First-principles data

## IrPd in P4/mmm
DFT-PBEsol results
mass per unit volume: 17.42 g/cm^3
mean nearest-neighbour distance: 2.718 Å
average bond length from Pd to its 12 closest atoms: 2.720 Å
average bond length from Ir to its 12 closest atoms: 2.720 Å

## willemite-II trisilicon tetranitride in I-43d
DFT-r2SCAN results
calculated minimum direct band gap: 4.889 eV
experiment: Si3N4 (c (cubic), Fd-3m): band gap 4.8 eV

## SrLa3FeN4 in P4/nmm
DFT-r2SCAN results
formation enthalpy: -1.19 eV atom⁻¹

## P2SbSnSr2 in P4mm
r2SCAN+SOC results
calculated band gap: 0.00 eV